DFT results

With r2SCAN with independent particles and G0W0's gap, at 589 nm, we obtain for ordered inverse spinel Mg₂O₄Sn (space group P4₁22) (gap: G0W0, wavelength: 589, thickness: 500) a refractive index at 589 nm (for photon energies below the direct gap) of 1.74 and a refractive-index anisotropy Δn at 589 nm (when below the direct energy gap) of 0.004. With r2SCAN with independent particles and HSE06's gap, at 589 nm, we obtain for BKO₄Si (space group Pna2₁) (gap: HSE06, wavelength: 589, thickness: 500) a refractive index at 589 nm (for photon energies below the direct gap) of 1.58 and a refractive-index anisotropy Δn at 589 nm (when below the direct energy gap) of 0.011. With r2SCAN with independent particles and HSE06's gap, at 589 nm, we obtain for Lu₂MgO₆Ti (space group P2₁/c) (gap: HSE06, wavelength: 589, thickness: 500) a refractive index at 589 nm (for photon energies below the direct gap) of 2.12 and a refractive-index anisotropy Δn at 589 nm (when below the direct energy gap) of 0.048. With r2SCAN+rVV10 with independent particles and HSE06's gap, at 589 nm, we obtain for CsHf₂LuO₆ (space group Immm) (gap: HSE06, wavelength: 589, thickness: 500) a refractive index at 589 nm (for photon energies below the direct gap) of 1.84 and a refractive-index anisotropy Δn at 589 nm (when below the direct energy gap) of 0.092. Calculations on Br₆MgPbRb₂ (space group C2/m) (gap: HSE06, wavelength: 589, thickness: 500) with r2SCAN with independent particles and HSE06's gap, at 589 nm yield a refractive index at 589 nm (for photon energies below the direct gap) of 1.96 and a refractive-index anisotropy Δn at 589 nm (when below the direct energy gap) of 0.017. Calculations on Al₃CrO₆ (space group R3) (gap: HSE06, wavelength: 589, thickness: 500) with r2SCAN+U with independent particles and HSE06's gap, at 589 nm yield a refractive index at 589 nm (for photon energies below the direct gap) of 1.85 and a refractive-index anisotropy Δn at 589 nm (when below the direct energy gap) of 0.011. Calculations on rutile O₂Ti (gap: HSE06, wavelength: 589, thickness: 500) with r2SCAN+rVV10 with independent particles and HSE06's gap, at 589 nm yield a refractive index at 589 nm (for photon energies below the direct gap) of 2.57 and a refractive-index anisotropy Δn at 589 nm (when below the direct energy gap) of 0.193. Calculations on Cl₂NbO₂Rb (space group P2₁/m) (gap: HSE06, wavelength: 589, thickness: 500) with r2SCAN+rVV10 with independent particles and HSE06's gap, at 589 nm yield a refractive index at 589 nm (for photon energies below the direct gap) of 1.98 and a refractive-index anisotropy Δn at 589 nm (when below the direct energy gap) of 0.140.